DFT results

With DFT-LDA, we obtain for CuGe4Se3Te2 in I4mm a cell volume (20 atoms) of 437.1 Å³ and a volume per atom of 21.86 Å³. With BEEF-vdW, we obtain for Cu3Ta5 in P4/mmm a cell volume V of 129.1 Å³ and a number of formula units Z of 1. Calculations on CuPtW2 in Pmm2 with GGA-PBEsol yield a unit cell volume (4 atoms) of 57.70 Å³ and a volume per atom of 14.43 Å³. Calculations on SrPbBi2TiNb2O12 in I4mm with r²SCAN+rVV10 yield a unit cell volume of 492.5 Å³, a number of formula units Z of 2 and a volume per atom of 12.96 Å³. Calculations on As4Ge3Ir4Pt4Rb4Si in C2 with r²SCAN yield a conventional cell volume of 924.4 Å³ and a number of formula units Z of 2. Calculations on La2O6RuSc in P4/mmm with GGA-PBEsol yield a unit cell volume (Z = 1) of 125.3 Å³ and a volume per atom of 12.53 Å³. With GGA-PBEsol, we obtain for TlSe-type GaInTe2 a unit cell volume of 456.0 Å³ and a number of formula units Z of 4. With r²SCAN+rVV10, we obtain for Bi2Th in I4/mmm a unit cell volume of 380.8 Å³ and a number of atoms in the cell of 12.